First-principles data

When As2SeS2 (P21/c) is calculated with r2SCAN with spin–orbit coupling (remark: The undoped crystal's own electrons and holes change the coefficient by 10 μV/K or more up to 10¹⁸ per cm³ at 900 K, and the second set's often at heavier doping and lower temperature too. Those values hang on the gap, and on giving electrons and holes the same relaxation time. r2SCAN usually makes a gap too narrow. HSE06 gives these bands a gap of 1.80 eV), the intrinsic σ/τ along the most conductive axis at 600 K is 4.3e-05 ×10¹⁸ per Ω m s, the intrinsic σ/τ along the most conductive axis at 900 K is 0.0051 ×10¹⁸ per Ω m s, the undoped σ/τ along the second-best conducting axis at 600 K is 2.4e-05 ×10¹⁸ per Ω m s, the undoped σ/τ along the second-best conducting axis at 900 K is 0.0026 ×10¹⁸ per Ω m s, the electrical conductivity divided by relaxation time (undoped, third-best conducting axis, 600 K) is 1.6e-05 ×10¹⁸ per Ω m s and the electrical conductivity divided by relaxation time (undoped, third-best conducting axis, 900 K) is 0.0018 ×10¹⁸ per Ω m s.
When As2 Ba1 In2 (P2/m) is calculated with HSE06 with spin–orbit coupling, the electrical conductivity per relaxation time σ/τ of the undoped material at 600 K is 0.0039 ×10¹⁸ per Ω m s and the electrical conductivity per relaxation time σ/τ of the undoped material at 900 K is 0.061 ×10¹⁸ per Ω m s.
When Ag1 Pb1 Pr1 (P6₃mc) is calculated with HSE06, the intrinsic a-axis conductivity normalised by the relaxation time τ at 300 K is 71 ×10¹⁸ per Ω m s, the intrinsic a-axis conductivity normalised by the relaxation time τ at 600 K is 71 ×10¹⁸ per Ω m s, the intrinsic a-axis conductivity normalised by the relaxation time τ at 900 K is 72 ×10¹⁸ per Ω m s, the intrinsic c-axis conductivity normalised by the relaxation time τ at 300 K is 26 ×10¹⁸ per Ω m s, the intrinsic c-axis conductivity normalised by the relaxation time τ at 600 K is 28 ×10¹⁸ per Ω m s and the intrinsic c-axis conductivity normalised by the relaxation time τ at 900 K is 31 ×10¹⁸ per Ω m s.
When Ag1 P15 (P1̄) is calculated with r2SCAN with spin–orbit coupling (remark: The undoped crystal's own electrons and holes change the coefficient by 10 μV/K or more up to 10¹⁸ per cm³ at 900 K, and the second set's often at heavier doping and lower temperature too. Those values hang on the gap, and on giving electrons and holes the same relaxation time. r2SCAN usually makes a gap too narrow. HSE06 gives these bands a gap of 1.64 eV), the electrical conductivity per relaxation time σ/τ of the undoped material at 600 K is 9e-05 ×10¹⁸ per Ω m s and the electrical conductivity per relaxation time σ/τ of the undoped material at 900 K is 0.0069 ×10¹⁸ per Ω m s.
We ran HSE06 with spin–orbit coupling on Hg2 Mg1 Te3 (Cmc2₁) and found that its intrinsic a-axis conductivity normalised by the relaxation time τ at 600 K is 0.00088 ×10¹⁸ per Ω m s, its intrinsic a-axis conductivity normalised by the relaxation time τ at 900 K is 0.024 ×10¹⁸ per Ω m s, its relaxation-time-normalized electrical conductivity of the undoped crystal parallel to the b axis at 600 K is 0.00091 ×10¹⁸ per Ω m s, its relaxation-time-normalized electrical conductivity of the undoped crystal parallel to the b axis at 900 K is 0.024 ×10¹⁸ per Ω m s, its intrinsic c-axis conductivity normalised by the relaxation time τ at 600 K is 0.00097 ×10¹⁸ per Ω m s and its intrinsic c-axis conductivity normalised by the relaxation time τ at 900 K is 0.027 ×10¹⁸ per Ω m s.
When Ag2 Ga1 In1 S4 (I4̄) is calculated with r2SCAN with spin–orbit coupling (remark: The undoped crystal's own electrons and holes change the coefficient by 10 μV/K or more up to 10¹⁸ per cm³ at 900 K, and the second set's often at heavier doping and lower temperature too. Those values hang on the gap, and on giving electrons and holes the same relaxation time. r2SCAN usually makes a gap too narrow. HSE06 gives these bands a gap of 1.83 eV), the electrical conductivity per relaxation time σ/τ of the undoped material at 600 K is 7.2e-05 ×10¹⁸ per Ω m s and the electrical conductivity per relaxation time σ/τ of the undoped material at 900 K is 0.0063 ×10¹⁸ per Ω m s.
We ran r2SCAN with spin–orbit coupling on β-Pt₂Si (remark: The undoped crystal's own electrons and holes change the coefficient by 10 μV/K or more up to 10²¹ per cm³ at 300 K, up to 10²¹ at 600 K and up to 10²¹ at 900 K, and the second set's often at heavier doping and lower temperature too. Those values hang on the overlap, and on giving electrons and holes the same relaxation time. HSE06 gives these bands no gap) and found that its electrical conductivity per relaxation time σ/τ of the undoped material at 300 K is 280 ×10¹⁸ per Ω m s, its electrical conductivity per relaxation time σ/τ of the undoped material at 600 K is 270 ×10¹⁸ per Ω m s and its electrical conductivity per relaxation time σ/τ of the undoped material at 900 K is 270 ×10¹⁸ per Ω m s.
When Au1 In5 S8 (F4̄3m) is calculated with r2SCAN with spin–orbit coupling (remark: The undoped crystal's own electrons and holes change the coefficient by 10 μV/K or more up to 10²⁰ per cm³ at 300 K, up to 10²⁰ at 600 K and up to 10²¹ at 900 K, and the second set's often at heavier doping and lower temperature too. Those values, of which some even have their sign reversed, hang on the gap, and on giving electrons and holes the same relaxation time. r2SCAN usually makes a gap too narrow. HSE06 gives these bands a gap of 0.56 eV), the electrical conductivity per relaxation time σ/τ of the undoped material at 300 K is 0.61 ×10¹⁸ per Ω m s, the electrical conductivity per relaxation time σ/τ of the undoped material at 600 K is 2.6 ×10¹⁸ per Ω m s and the electrical conductivity per relaxation time σ/τ of the undoped material at 900 K is 5.2 ×10¹⁸ per Ω m s.
When TaPtGa (F-43m) is calculated with HSE06 with spin–orbit coupling, the electrical conductivity per relaxation time σ/τ of the undoped material at 900 K is 0.0016 ×10¹⁸ per Ω m s.
We ran HSE06 with spin–orbit coupling on GaAl2As3 (Cc) and found that its intrinsic σ/τ along the most conductive axis at 900 K is 4.1e-05 ×10¹⁸ per Ω m s, its undoped σ/τ along the second-best conducting axis at 900 K is 4.1e-05 ×10¹⁸ per Ω m s and its electrical conductivity divided by relaxation time (undoped, third-best conducting axis, 900 K) is 3.9e-05 ×10¹⁸ per Ω m s.